Calculations on cubic Pd₃LaO₄ (Pm3̄n) with r2SCAN meta-GGA yield a total magnetic moment per atom of 0.00 Bohr magnetons per atom.
With r2SCAN meta-GGA, we obtain for tetragonal BiIr₂Sc₅ (I4/mcm) a total magnetic moment per atom of 0.00 Bohr magnetons per atom.
Calculations on monoclinic PuCu₂Tl₂Te₄ (C2/m) with r2SCAN+rVV10 yield a total magnetic moment per atom of 0.00 Bohr magnetons per atom.
Calculations on BaSr6Ca3 (P-1) with r2SCAN meta-GGA yield a total magnetic moment per atom of 0.04 Bohr magnetons per atom.
With AM05, we obtain for orthorhombic NiPtCoMn (Pmmm) a total magnetic moment per atom of 1.09 Bohr magnetons per atom.
Calculations on B2 YIr (Pm-3m) with MS2 yield a total magnetic moment per atom of 0.00 Bohr magnetons per atom.
With r2SCAN+rVV10, we obtain for rhombohedral ordered In₀.₆Ga₀.₄As (R3m) a total magnetic moment per atom of 0.00 Bohr magnetons per atom.
With r2SCAN+U, we obtain for MnZrF6 (R-3) a total magnetic moment per atom of 0.00 Bohr magnetons per atom.
Calculations on monoclinic TaInO₂ (Pm) with r2SCAN meta-GGA yield a total magnetic moment per atom of 0.00 Bohr magnetons per atom.
With r2SCAN meta-GGA, we obtain for MgZrCo (Cmcm) a total magnetic moment per atom of 0.00 Bohr magnetons per atom.
With r2SCAN+rVV10, we obtain for trigonal WHgI₆ (P3̄) a total magnetic moment per atom of 0.00 Bohr magnetons per atom.
With r2SCAN meta-GGA, we obtain for monoclinic CuAg₂₄Sr₇F₄₈ (Pm) (remark: the magnetic order is undecided) a total magnetic moment per atom of 0.04 Bohr magnetons per atom.
With r2SCAN meta-GGA, we obtain for tetragonal RuFeYGe₂ (I4̄m2) a total magnetic moment per atom of 0.00 Bohr magnetons per atom.
Calculations on tetragonal Cu₂PdNi₅ (I4/mmm) with GGA-PBEsol yield a total magnetic moment per atom of 0.35 Bohr magnetons per atom.
Calculations on tetragonal In₅LaBa₄ (P4/mmm) with r2SCAN meta-GGA yield a total magnetic moment per atom of 0.00 Bohr magnetons per atom.
Calculations on tetragonal AuRhZr₂ (P4/mmm) with r2SCAN meta-GGA yield a total magnetic moment per atom of 0.00 Bohr magnetons per atom.
Calculations on orthorhombic Na₄NiP₂O₇F₂ (Imma) with r2SCAN+U yield a total magnetic moment per atom of 0.00 Bohr magnetons per atom.
Calculations on Sc6ON2 (C2/m) with r2SCAN meta-GGA yield a total magnetic moment per atom of 0.00 Bohr magnetons per atom.
With r2SCAN+U, we obtain for orthorhombic CrAg₂F₅ (Immm) a total magnetic moment per atom of 0.00 Bohr magnetons per atom.
Calculations on hexagonal GaNiO₃ (P6₃/mmc) with HSE06 hybrid DFT yield a total magnetic moment per atom of 0.20 Bohr magnetons per atom.
With r2SCAN meta-GGA, we obtain for monoclinic MoYB₃ (P2₁/m) a total magnetic moment per atom of 0.00 Bohr magnetons per atom.
With r2SCAN meta-GGA, we obtain for cubic PbMn₃ (Pm3̄m) (remark: not the ground state) a total magnetic moment per atom of 3.01 Bohr magnetons per atom.
Calculations on TiS3 (P21/m) with r2SCAN+rVV10 yield a total magnetic moment per atom of 0.00 Bohr magnetons per atom.
Calculations on hexagonal Hf₃BaN₄ (P6₃/mmc) with r2SCAN meta-GGA yield a total magnetic moment per atom of 0.00 Bohr magnetons per atom.